Calculated properties

| compound | symmetry | functional | shear elastic modulus [GPa] | elastic modulus [GPa] | Poisson's ratio (μ) | ρ [g cm⁻³] | bulk modulus (K) [GPa] | universal anisotropy index A^U |
|---|---|---|---|---|---|---|---|---|
| YCuBN | P4/nmm, #129 | DFT-r2SCAN | 103 | 257 | 0.25 | 6.25 | 170 | 0.37 |